We ran r2SCAN+rVV10 on non-crystalline 69.9ZnO–7.5Al2O3–14SiO2–8.6SnO2 (mol%) (remark: a learned potential made the glass; this method failed its lab check; its conductivities tend to be low) and found that its κAF at 600 K is 0.827 W m-1 K-1.
We ran HSE on RbZnInAs2(100) (space group C2/m) (20.2 Å thick) and found that its calculated minimum direct band gap is 0.966 eV.
When electrons in the conduction band of C4H14Li2O12P4 (space group C2/c) is calculated with HSE06 with spin–orbit coupling, the thermopower S with 1e+18 carriers/cm³ at 300 K is -451 μV/K, the thermopower S with 1e+19 carriers/cm³ at 300 K is -257 μV/K, the thermopower S with 1e+20 carriers/cm³ at 300 K is -95 μV/K and the thermopower S with 1e+21 carriers/cm³ at 300 K is -21 μV/K.
We ran revTPSS on LuAlSi (space group Cmcm) (remark: doubtful: it includes the strain energy of another functional's geometry) and found that its formation energy from the elements is -0.76 eV per atom.
We ran r2SCAN+U on PuO3 (space group Pm-3m) and found that its energy above the ground-state hull is 343 meV per atom and its mass density is 7.08 g/cm^3.
We ran r2SCAN+rVV10 shifted to the HSE06 gap on SrAgSb (space group P63/mmc) and found that its long-wavelength index of refraction is 3.49, its electronic part of the relative permittivity (εel) is 12.2, its refractive index at a wavelength of 589 nm is 4.45, its optical birefringence (λ → ∞) is 0.535, its 589 nm birefringence is 0.227 and its direct-transition absorption onset at α = 1 × 10⁴ cm⁻¹ is 1.02 eV.
We ran DFT-LDA on ScZrW2MoC5 (space group Pm) and found that its magnetization M is 0.00 μB per atom.
We ran r²SCAN on KBeP3O9 (space group P212121) and found that its C11 is 101 GPa, its C12 is 7.6 GPa, its C13 is 5.9 GPa, its C22 is 59.9 GPa, its C23 is 35.8 GPa and its C33 is 65.1 GPa.
We ran r2SCAN+rVV10 shifted to the HSE06 gap on Sr3GeBr2 (space group Immm) and found that its calculated E_onset − Eg is 0.03 eV, its direct-transition absorption onset at α = 10 × 10⁴ cm⁻¹ is 1.36 eV, its 589 nm absorption coefficient due to k-conserving transitions is 26 per μm and its limiting efficiency of a 0.5-micrometre-thick solar cell based on the direct absorption spectrum is 12.8 %.
We ran HSE06 with spin–orbit coupling on p-type carriers in Ca2TiSiO6 (space group Fm-3m) and found that its peak thermoelectric power factor per relaxation time at 300 K is 29 ×10¹⁰ W/(m K² s), its peak thermoelectric power factor per relaxation time at 600 K is 68 ×10¹⁰ W/(m K² s) and its peak thermoelectric power factor per relaxation time at 900 K is 96 ×10¹⁰ W/(m K² s).
We ran GGA-PBEsol on Nb4Mn4Ni4Tl3Ga (space group P-43m) (keeping the Nb4Mn4Ni4Al3Ga lattice) and found that its near-Fermi-level density of states (DOS, window half-width ≈ 0.4 eV) is 0.943 states/eV per atom.
We ran r²SCAN on ThRu2B2 (space group Fddd) and found that its formation energy from the elements is -0.64 eV per atom.
When PdGeSe4 (space group P2/m) is calculated with r2SCAN+rVV10, the C11 is 142 GPa, the C12 is 38.2 GPa, the C13 is 15.2 GPa, the C22 is 127 GPa, the C23 is 15.5 GPa and the C33 is 25.7 GPa.
We ran HSE06 with spin–orbit coupling on Ca5As4 (space group Cmce) and found that its undoped electrical conductivity over relaxation time at 600 K is 0.0060 ×10¹⁸ per Ω m s and its undoped electrical conductivity over relaxation time at 900 K is 0.13 ×10¹⁸ per Ω m s.
When a single vanadium impurity atom in Hf3Te2 (space group I4/mmm) is calculated with r2SCAN+rVV10 (remark: it replaces Hf; with a chemical potential of -0.29 eV for the replaced atom), the impurity solution energy relative to its pure element is 0.41 eV.
When TlRhUSe3 (space group Cmcm) is calculated with r2SCAN+rVV10, the density of states at the Fermi energy is 0.35 per eV per atom.
When LaHBrI (space group R3m) (at 0.5 GPa) is calculated with rVV10 (remark: without LO-TO splitting), the highest phonon wavenumber at q = 0 (without LO–TO splitting) is 947 cm⁻¹.
When TaO (space group Pm-3m) (no spin) is calculated with r²SCAN, the mass density is 13.17 g/cm^3, the atomisation energy per atom is 7.56 eV per atom and the density of states at the Fermi level is 0.266 per eV per atom.
We ran r²SCAN on KAsBrF3 (space group P-1) and found that its electron band mass is 2.60 m₀.
When YIrAl4Ge2 (space group R-3m) is calculated with r²SCAN, the first-neighbor distance r(Ir–Al) is 2.51 Å, the first-neighbor distance r(Al–Ge) is 2.58 Å and the first-neighbor distance r(Y–Ge) is 2.95 Å.
We ran r2SCAN+rVV10 on EuYAgTe3 (space group Cmcm) and found that its calculated smallest direct band-gap energy Eg,dir is 0.29 eV and its bandgap calculated with spin–orbit coupling (SOC) is 0.10 eV.
When BaZrF6 (space group Cmme) is calculated with r2SCAN with spin–orbit coupling, the spin-orbit-induced spin splitting in the valence band is 0.00 meV, the α (VB spin splitting) is 0.00 eV Å, the CB spin splitting is 0.00 meV and the CB spin-splitting coefficient α is 0.00 eV Å.
We ran r2SCAN+rVV10 on C8H12Cu2O8P2 (space group P21/c) and found that its C44 is 12.1 GPa, its C55 is 22.7 GPa, its C66 is 7.0 GPa, its C15 is -24.9 GPa, its C25 is 0.2 GPa and its C35 is 2.7 GPa.
We ran r²SCAN on the Mössbauer hyperfine parameters of 119Sn in BaPd2InSn (space group P4/nmm) and found that its δ(Sn) relative to CaSnO3 or SnO2 is 2.02 mm/s, its Sn Mössbauer ΔEQ is 0.92 mm/s, its zz component of the Sn electric-field-gradient tensor in its principal axis system is -11.2 ×10²¹ V/m² and its electric field gradient asymmetry η at the tin nucleus is 0.00.
When electrons in the conduction band of YBi(BO3)2 (space group R-3) is calculated with r2SCAN with spin–orbit coupling, the thermopower S with 1e+18 carriers/cm³ at 600 K is -750 μV/K, the thermopower S with 1e+19 carriers/cm³ at 600 K is -551 μV/K, the thermopower S with 1e+20 carriers/cm³ at 600 K is -354 μV/K and the thermopower S with 1e+21 carriers/cm³ at 600 K is -164 μV/K.
We ran r2SCAN+rVV10 on HgIrCl6 (space group C2) and found that its site-resolved magnetic moment (Ir) is 0.46 Bohr magnetons.
We ran r²SCAN on Hf on Ge's site next to a vacancy of Ge in α-quartz GeO2 (space group P3121) (remark: Hf_Ge–v_Ge(-2) can rearrange into a lower defect; Hf_Ge–v_Ge(-4) may not be converged) and found that its (-4/-2) CTL above the VBM is 3.65 eV.
When Ti4MoAu3 (space group P4/mmm) is calculated with r²SCAN, the density of states at the Fermi energy is 0.87 per eV per atom.
When Mo2CrSi (space group P42/mmc) is calculated with r²SCAN, the nearest-neighbour Cr–Cr distance is 2.36 Å, the nearest-neighbour Mo–Mo distance is 2.40 Å and the first-neighbor distance r(Mo–Si) is 2.65 Å.
When Ba(O2)2 (space group C2/m) (no spin) is calculated with r2SCAN+rVV10, the V/N is 13.7 Å^3/atom.
We ran r2SCAN+rVV10 with HSE06 band edges on oxygen substituting for selenium in Ga2TeSe4 (space group I4/m) (in the growth limit that most favours this defect) (remark: further charges may be stable) and found that its formation energy with the Fermi level at midgap is 1.25 eV.
We ran r²SCAN on Mg8In3Sn2 (space group Cmmm) and found that its color coordinate L* is 85, its CIELAB red-green coordinate a* is -1, its b* coordinate in CIELAB colour space is -5 and its CIELAB chroma C* is 5.